r2SCAN+D3(BJ) gives Sb4Te3 (R-3m) a conventional cell volume (hexagonal axes) of 1348 Å³ and a number of atoms in the cell of 42. vdW-DF-cx gives BeThSiC₂ (#156) a conventional cell volume (Z = 1) of 58.60 Å³. r2SCAN+rVV10 gives ordered AgIn₀.₅Al₀.₅Te₂ (#82) a conventional cell volume (16 atoms) of 509.0 Å³ and a volume per atom of 31.81 Å³. PET-OMAD-S (machine-learned potential) gives Sc₃AsSeS (#44) a conventional cell volume (12 atoms) of 226.1 Å³.